DFT results

1. tetragonal CMn2Si2Ta2 (space group I4/mmm, #139): PET-OMat-S (machine-learned potential) unit cell volume (Z = 2) 178.8 Å³
2. chalcopyrite magnesium silicon phosphide: BLYP cell volume 350.9 Å³, number of atoms in the cell 16, volume per atom 21.93 Å³
3. cubic Fe31Ge (space group Fm-3m, #225): r2SCAN meta-GGA conventional cell volume (Z = 4) 1504 Å³, volume per atom 11.75 Å³
4. tetragonal Ge2SiSn (space group P-4m2, #115): DFT (PBEsol) conventional cell volume 98.53 Å³, number of formula units Z 1
5. orthorhombic AsTeY (space group Pnma, #62): PET-MAD-S 1.6 (machine-learned potential) volume of the conventional unit cell (Z = 4) 306.3 Å³, volume per atom 25.52 Å³
6. trigonal Cd5MgS5Se (space group P3m1, #156): r2SCAN meta-GGA conventional cell volume 306.3 Å³, number of formula units Z 1
7. cubic Ag7AsS6 (space group P213, #198): DFT (PBEsol) unit cell volume 1107 Å³, number of atoms in the cell 56
8. tetragonal FeI4K (space group P4/nbm, #125): r2SCAN+rVV10 cell volume (12 atoms) 493.8 Å³
9. hexagonal cadmium telluride: DFT (PBEsol) unit cell volume 136.9 Å³, number of formula units Z 2
10. tetragonal CuTe2Tl (space group I-42d, #122): DFT (PBEsol) cell volume V (Z = 4) 489.8 Å³
11. monoclinic BrGaN (space group C2/m, #12): DFT-LDA conventional cell volume (Z = 4) 294.1 Å³
12. monoclinic S7Tb5 (space group C2/m, #12): r2SCAN+rVV10 unit cell volume 547.7 Å³, number of atoms in the cell 24, volume per atom 22.82 Å³
13. SrZnIn2Sn (space group I4mm): r2SCAN meta-GGA volume of the conventional unit cell 265.9 Å³, number of formula units Z 2
14. tetragonal MoNb5 (space group P4/mmm, #123): DFT-LDA cell volume V (Z = 1) 100.9 Å³
15. trigonal Pt7Ru2 (space group P-31m, #162): r2SCAN meta-GGA unit-cell volume (Z = 1) 134.0 Å³, volume per atom 14.89 Å³
16. trigonal antimony telluride (space group P-3m1, #164): r2SCAN+rVV10 unit cell volume (Z = 1) 166.9 Å³